When Zr2Pb2CGe3 [Pmm2] is calculated with DFT (PBEsol) (remark: without LO-TO splitting), the maximum zone-center phonon frequency (no LO-TO splitting) is 587 cm⁻¹. We ran r2SCAN+U on monoclinic Mn3Cr3O8 [C2/m] (remark: without LO-TO splitting) and found that its maximum zone-center phonon frequency (no LO-TO splitting) is 661 cm⁻¹. We ran DFT (PBEsol) on tetragonal In2Al2PBi3 [P-4m2] (remark: without LO-TO splitting) and found that its maximum zone-center phonon frequency (no LO-TO splitting) is 304 cm⁻¹. We ran SevenNet-0+D3(BJ) (machine-learned potential) on tetragonal XeBr2 [I4/mmm] (remark: doubtful: it relaxed to a cell whose proportions differ from the given one's by over 8%; without LO-TO splitting) and found that its maximum zone-center phonon frequency (no LO-TO splitting) is 351 cm⁻¹. When CuAu-ordered CuAlSe2 is calculated with rev-vdW-DF2 (remark: without LO-TO splitting), the maximum zone-center phonon frequency (no LO-TO splitting) is 360 cm⁻¹. We ran HSE06 hybrid DFT on cubic Nb2MoPt [Fm-3m] (remark: without LO-TO splitting) and found that its maximum zone-center phonon frequency (no LO-TO splitting) is 217 cm⁻¹. When WH [P63/mmc] (-1.5% biaxial strain in the (0001) plane) is calculated with HISS+SOC (remark: without LO-TO splitting), the maximum zone-center phonon frequency (no LO-TO splitting) is 1097 cm⁻¹. When SrMgZnGa2 [I-4m2] (+1.5% biaxial strain in the (110) plane) is calculated with DFT (PBEsol) (remark: without LO-TO splitting), the maximum zone-center phonon frequency (no LO-TO splitting) is 242 cm⁻¹.